DFT results

- ditellurium pentoxide in P2_1, carbon incorporated on the oxygen sublattice, on the 2a site, fractional coordinates 0.03, 0.65, 0.1: r2SCAN with HSE06 band edges (remark: further charges may be stable) ZPL position for electron capture by a center of charge +1 1.63 eV, relaxation energy for electron capture in charge state +1 1.02 eV, average phonon energy ⟨ħω⟩ for electron trapping at a defect of charge +1 68 meV, lower limit on the Huang–Rhys factor for electron capture by a center of charge +1 15.0, classical NMP barrier (e⁻ capture, initial charge state +1) 0.09 eV
- Zn2Si2As3P in C2, Si vacancy: r2SCAN with HSE06 band edges zero-phonon transition energy for hole capture by the q = -2 defect 1.00 eV, structural relaxation energy after a defect of charge -2 captures a hole 0.16 eV, average vibrational quantum for hole capture by a center of charge -2 18 meV, S (Huang–Rhys, lower bound) for h⁺ capture at q = -2 8.9, classical energy barrier for hole capture by multiphonon emission at charge -2 1.08 eV, peak photon energy emitted if hole capture by the -2 charge state is radiative 0.84 eV
- tetragonal magnesium orthotitanate, interstitial hydrogen atom: r2SCAN with HSE06 band edges zero-phonon transition energy for hole capture by the q = 0 defect 3.97 eV, structural relaxation energy after a defect of charge 0 captures a hole 1.07 eV, average vibrational quantum for hole capture by a center of charge 0 75 meV, S (Huang–Rhys, lower bound) for h⁺ capture at q = 0 14.2, classical energy barrier for hole capture by multiphonon emission at charge 0 1.96 eV, peak photon energy emitted if hole capture by the 0 charge state is radiative 2.90 eV
- silicon diselenide in I4/mcm, selenium vacancy: r2SCAN+rVV10 with HSE06 band edges zero-phonon transition energy for hole capture by the q = -1 defect 2.33 eV, structural relaxation energy after a defect of charge -1 captures a hole 0.43 eV, average vibrational quantum for hole capture by a center of charge -1 26 meV, S (Huang–Rhys, lower bound) for h⁺ capture at q = -1 16.7, classical energy barrier for hole capture by multiphonon emission at charge -1 2.11 eV, peak photon energy emitted if hole capture by the -1 charge state is radiative 1.90 eV
- Ga5P3Se3 in Pmm2, Se vacancy, site 1b at 0 0.5 0.26: r2SCAN with HSE06 band edges zero-phonon transition energy for hole capture by the q = -1 defect 0.97 eV, structural relaxation energy after a defect of charge -1 captures a hole 0.23 eV, average vibrational quantum for hole capture by a center of charge -1 26 meV, S (Huang–Rhys, lower bound) for h⁺ capture at q = -1 9.0, classical energy barrier for hole capture by multiphonon emission at charge -1 0.60 eV, peak photon energy emitted if hole capture by the -1 charge state is radiative 0.74 eV
- wolframite-type zinc tungstate, chromium incorporated on the zinc sublattice: r2SCAN with HSE06 band edges (remark: further charges may be stable) ZPL position for electron capture by a center of charge +2 3.13 eV, relaxation energy for electron capture in charge state +2 0.84 eV, average phonon energy ⟨ħω⟩ for electron trapping at a defect of charge +2 76 meV, lower limit on the Huang–Rhys factor for electron capture by a center of charge +2 11.1, classical NMP barrier (e⁻ capture, initial charge state +2) 1.56 eV, peak photon energy emitted if electron capture by the +2 charge state is radiative 2.29 eV
- 3C-SiC in F-43m, Mo on Si's site: HSE06 zero-phonon transition energy for hole capture by the q = 0 defect 1.29 eV, structural relaxation energy after a defect of charge 0 captures a hole 0.31 eV, average vibrational quantum for hole capture by a center of charge 0 92 meV, S (Huang–Rhys, lower bound) for h⁺ capture at q = 0 3.4, classical energy barrier for hole capture by multiphonon emission at charge 0 0.79 eV, peak photon energy emitted if hole capture by the 0 charge state is radiative 0.98 eV
- lanthanum aluminate in Cmcm, oxygen vacancy, 8f site at (0, 0.31, 0.09): r2SCAN with HSE06 band edges ZPL position for electron capture by a center of charge +2 3.39 eV, relaxation energy for electron capture in charge state +2 1.49 eV, average phonon energy ⟨ħω⟩ for electron trapping at a defect of charge +2 51 meV, lower limit on the Huang–Rhys factor for electron capture by a center of charge +2 29.1, classical NMP barrier (e⁻ capture, initial charge state +2) 0.61 eV, peak photon energy emitted if electron capture by the +2 charge state is radiative 1.90 eV